DFT results

monoclinic Li2Sn(OH)6·2H2O [P21/c] by r²SCAN -> effective electron mass in the b direction 0.51 m0, me* perpendicular to that axis 0.53 m0
rhombohedral Zr4W3Mo3Re2(0001) surface [R-3m] by r²SCAN -> γ_surf 3.01 J/m^2